Calculated properties

When GaB3As2Sb2 (space group P3m1) is calculated with SevenNet-0 (machine-learned potential), the unit cell volume (Z = 1) is 144.4 Å³ and the volume per atom is 18.05 Å³.
When tantala (space group I4₁/amd) is calculated with r2SCAN, the conventional cell volume (28 atoms) is 386.4 Å³.
We ran LDA on Y2GaAu (space group Amm2) and found that its unit cell volume (8 atoms) is 178.1 Å³ and its volume per atom is 22.26 Å³.
When Hf₂TeSe₃ (space group C2/m) is calculated with r²SCAN+rVV10, the unit cell volume is 644.6 Å³ and the number of formula units Z is 4.
We ran r2SCAN on LiNbFeSn (space group F-43m) and found that its unit cell volume is 229.1 Å³ and its number of atoms in the cell is 16.
When ScGa₅(BO₃)₆ (space group P-1) is calculated with r2SCAN, the cell volume (Z = 1) is 264.3 Å³ and the volume per atom is 8.810 Å³.
When Ta4W5 (space group I4/mmm) is calculated with r2SCAN, the cell volume (18 atoms) is 300.6 Å³.
We ran PBE+D3 on AlB₅P₆ (space group Amm2) and found that its cell volume is 416.2 Å³ and its number of formula units Z is 2.
When CeCuGeH (space group P-3m1) is calculated with HSE06, the unit cell volume (Z = 2) is 130.2 Å³.
We ran r²SCAN+rVV10 on ZrPoO (space group P4/nmm) and found that its conventional cell volume (Z = 2) is 126.4 Å³ and its volume per atom is 21.07 Å³.
We ran PBEsol on ZnSnS₂ (space group Pmmm) and found that its volume of the unit cell is 236.4 Å³, its number of atoms in the cell is 12 and its volume per atom is 19.70 Å³.
When CoNbTe₂ (space group Pmna) is calculated with r²SCAN+rVV10, the unit cell volume (Z = 4) is 363.4 Å³.